First-principles data

ScAlCO [#186], temperature: 100 by Boltzmann equation in r2SCAN => κl,avg (100 K, phonon BTE, r2SCAN) 177.62 W m⁻¹ K⁻¹, smallest eigenvalue of the κL tensor at 100 K (r2SCAN-BTE) 169.65 W m⁻¹ K⁻¹, ratio of largest to smallest principal lattice thermal conductivity at 100 K from the phonon Boltzmann equation at the r²SCAN level 1.07, mean phonon Γ/ω at 100 K (r2SCAN BTE) 0.12 %, off-diagonal share of the lattice thermal conductivity at 100 K from r2SCAN Boltzmann transport 0.01 %